First-principles data

monoclinic Sr3Pt2Cu4 intermetallic (space group C2/m) / r²SCAN / colour CIELAB (L*): 71 / colour CIELAB (a*): 3 / colour CIELAB (b*): -6 / colour CIELAB (C*): 6
monoclinic ZrO2, defect pair of nitrogen on the oxygen site and yttrium on the zirconium site (N(O)–Y(Zr)) / HSE06 (remark: N_O–Y_Zr(+6) has rearranged away from the named sites; the host may rearrange around N_O–Y_Zr(+6); N_O–Y_Zr(+6) may not be converged; shallow levels aren't counted) / highest stable charge: 6 e
rock-salt KBr / LDA / lattice constant a: 6.373 Å [experimental value: a = 6.59 Å (rock salt, single crystal, X-ray diffraction)]
orthorhombic radium yttrium selenide RaY2Se4 (space group Pnma) / r²SCAN / net magnetic moment: 0.00 μB per atom
triclinic lanthanum gold antimonide LaAu3Sb2 (space group P-1) / r²SCAN / states at the Fermi level: 0.15 per eV per atom
CoSn2 (space group I4/mcm) / PET-OMat-S (machine-learned potential) / lowest optical phonon at the zone centre (negative if imaginary): 96.50 cm⁻¹
tetragonal NaBiWO8S (space group I-4) / r²SCAN / hole mass (in the ab plane): 1.2 m_e / hole mass (along c): 4.4 m_e
orthorhombic Au6AgAl2 intermetallic (space group Fmmm) / PET-OMat-S (machine-learned potential) / formation energy: -0.23 eV per atom
monoclinic zirconium tantalum tin sulfide ZrTaSn2S8 (space group P2/m) / r²SCAN / density of states within about 0.4 eV of the Fermi level: 0.235 states/eV per atom
AgCdAlTe3 (space group Cm) / r2SCAN+rVV10 / mean electron effective mass: 0.14 electron masses
YScSb2 (space group Pmmn) / r2SCAN+rVV10 / states at the Fermi level per eV per atom of its element (Y 4d): 0.17 / states at the Fermi level per eV per atom of its element (Sc 3d): 0.17 / states at the Fermi level per eV per atom of its element (Sb 5s): 0.001 / states at the Fermi level per eV per atom of its element (Sb 5p): 0.091
tetragonal BeMgSi2P4 (space group I-4) / r2SCAN+SOC / undoped Seebeck coefficient (900 K): -290 μV/K